First-principles data

FeO6SbTi (space group R3) by r2SCAN+U → net moment 0.00 μB/atom
CrMoBr6 (space group P42/m) by r2SCAN+U+rVV10 → net moment 0.00 μB/atom
AlFeRu2 (space group Fm-3m) by r2SCAN+rVV10 → net moment 0.00 μB/atom
3R-AgO2Sc by HSE06+D3 → net moment 0.00 μB/atom
CaGeP2 (space group I-42d) by r2SCAN+rVV10 → net moment 0.00 μB/atom
AuBi (space group P6_3/mmc) by r2SCAN → net moment 0.00 μB/atom
H2NiPd (space group Fdd2) by r2SCAN → net moment 0.00 μB/atom
BiHf (space group P4/nmm) by PBEsol → net moment 0.00 μB/atom
AlCa2MnO5 (space group Ima2) by PBE → net moment 0.00 μB/atom
Al2H11K4Na2 (space group P4mm) by r2SCAN → net moment 0.00 μB/atom
CaN2Ti (space group P4/nmm) by r2SCAN+rVV10 → net moment 0.00 μB/atom
Fe4O11Sr4 (space group I4/mmm) by r2SCAN → net moment 0.00 μB/atom
H6LiMnSr2 (space group Fm-3m) by r2SCANh → net moment 0.00 μB/atom
LaNi3O4 (space group Pm-3n) by PBE → net moment 0.07 μB/atom
AgAsNa2 (space group Cmcm) by HSE06 → net moment 0.00 μB/atom
Co3GeMn2 (space group P-3m1) by r2SCAN → net moment 1.50 μB/atom
Cs2SrSn4 (space group Cmcm) by PBE → net moment 0.00 μB/atom
Ca2GdNaTe4 (space group I4/mmm) by r2SCAN+rVV10 → net moment 0.00 μB/atom
CeCl2F2 (space group I4/mmm) by r2SCAN+rVV10 → net moment 0.00 μB/atom
UTc2Sn (space group Fm-3m) by r2SCAN → net moment 0.00 μB/atom
P3Rb2 (space group Fmmm) by LAK → net moment 0.00 μB/atom
AlC2Sc2W (space group P6_3/mmc) by r2SCAN → net moment 0.00 μB/atom
InNa2 (space group Cmcm) by r2SCAN+rVV10 → net moment 0.00 μB/atom
Be2HfNi (space group Cmcm) by r2SCAN → net moment 0.00 μB/atom
NaPS4Zn (space group I-4) by HSE06 → net moment 0.00 μB/atom
Al2CdSe4 (space group R-3m) by HSEsol → net moment 0.00 μB/atom
F4OThTl2 (space group Amm2) by r2SCAN → net moment 0.00 μB/atom
CrF6Sc (space group R-3) by r2SCAN+U → net moment 0.00 μB/atom
AsMn2NaTe (space group P4mm) by HSE06 → net moment 0.00 μB/atom
BLiOs (space group P4/nmm) by r2SCAN+rVV10 → net moment 0.00 μB/atom
BrSSb (space group Pmmn) by r2SCAN+D4 → net moment 0.00 μB/atom
FeNbTe2 (space group P2_1/c) by r2SCAN+rVV10 (remark: the magnetic order is undecided) → net moment 0.50 μB/atom